Simulation summary

monoclinic CaY$_{2}$Se$_{2}$S$_{2}$ [P2/m] by DFT-r2SCAN → ε$_{∞}$ (r2SCAN) 5.46
cubic LiIn$_{2}$S$_{3}$Cl [P4$_{3}$32] by DFT-r2SCAN → ε$_{∞}$ (r2SCAN) 4.85
fergusonite lanthanum niobate by DFT-r2SCAN → ε$_{∞}$ (r2SCAN) 4.48
tetragonal NaZnP [P4/nmm] by DFT-r2SCAN → ε$_{∞}$ (r2SCAN) 7.86